First-principles data

Within r2SCAN+rVV10, Y6CN2 (space group C2/m) (remark: the crystal is unstable) is found to have an energy given off on taking up solid Mg of 0.43 eV per Mg atom.